Within r2SCAN+rVV10, Tl2TbTmS4 (#10) is found to have a m_e* (DOS) of 1.0 m_0, an electron effective density of states (Nc) at 300 K of 2.6e+19 cm⁻³, a splitting between the lowest and second-lowest conduction bands of 0.10 eV, a hole mass of 0.36 m_0, a m_h* (DOS) of 0.41 m_0 and an effective density of states in the valence band at 300 K of 6.5e+18 cm⁻³.

Within HSE, TlNdP4O12 (#14) (remark: 4f levels left out) is found to have a computed electronic band gap of 6.77 eV.

ZrIrSi (#62) was studied in PBEsol+SOC, where its TCR at 300 K equals 0.37 % per K, its resistivity ρ at T = 77 K equals 14 μΩ-cm, its electrical resistivity ρ at 300 K of a 8 nm wire oriented along the most favourable of the three axes equals 82 μΩ-cm, its 300 K current-weighted mean free path of conduction electrons equals 2.2 nm, its Drude momentum relaxation time at 300 K equals 7.4 fs and its Wiedemann–Franz electronic thermal conductivity at 300 K equals 8.1 W/mK.

Within r²SCAN, Li2Sr3Zn2P4 (#164) is found to have an energy above the ground-state hull of 20 meV atom⁻¹, an atomisation energy per atom of 3.27 eV atom⁻¹ and a crystallographic density D_x of 3.75 g/cm³.

NbTe3O9 (#9) was studied in r²SCAN, where its electric field gradient (EFG) V_zz at niobium nuclei equals -5.20 ×10²¹ V/m², its EFG asymmetry parameter η at the Nb site equals 0.22, its unsigned quadrupole coupling constant (QCC) of Nb equals 40.2 MHz and its maximum niobium nuclear quadrupole resonance (NQR) frequency equals 6.68 MHz.

Within r²SCAN, Ba2WPN5 (#2) is found to have a volume per atom of 18.7 Å³/atom.

NbTeI (R3m) was studied in r2SCAN+rVV10, where its heat of formation equals -0.61 eV atom⁻¹.

SrLaVO4 (#9) was studied in r2SCAN+U, where its magnetization M equals 0.00 μB per atom.

Within G0W0 from r2SCAN, Bi3O4Cl (C2/c) (start: r²SCAN) is found to have a smallest direct quasiparticle gap from G0W0 on top of r2SCAN of 4.10 eV and a direct QP gap minus fundamental QP gap (G_0W_0 from r2SCAN) of 0.09 eV.

NaSr4B3N6 (#229) was studied in r2SCAN shifted to the HSE06 gap, where its long-wavelength index of refraction equals 1.96, its clamped-ion dielectric permittivity ε(∞) equals 3.84, its n(589 nm) equals 2.01, its Abbe number equals 25, its photon energy at which the direct absorption coefficient reaches 1 μm⁻¹ equals 4.49 eV and its computed absorption onset relative to the band gap equals 1.38 eV.

Ca2BiFeO6 (C2/m) was studied in GW (G0W0 from r2SCAN), where its computed smallest direct gap equals 1.93 eV, its quasi-particle pole strength at the valence band top equals 0.67 and its CBM quasiparticle weight Z equals 0.70.

Y6AlTe5 (#12) was studied in r2SCAN+rVV10, where its mean Bader basin volume V_Bader of Y equals 17.6 Å3, its mean Bader basin volume V_Bader of Al equals 37.0 Å3 and its mean Bader basin volume V_Bader of Te equals 40.9 Å3.

CaCu2SiS4 (#121) was studied in GGA-PBEsol, where its heat of formation equals -0.90 eV atom⁻¹.

Within GFN1-xTB (tight binding), B4PAs2Sb (#25) is found to have a lowest optical phonon frequency at Γ (imaginary shown as negative) of 97.67 cm^-1.

Within r2SCAN+rVV10, Rb2KCaBr5 (#71) is found to have a volume per atom of 38.8 Å³/atom.

Within HSE, ZnMnSnO4 (Imma) is found to have a maximum magnitude of the atomic-sphere moment μ(Mn) of 4.22 μB.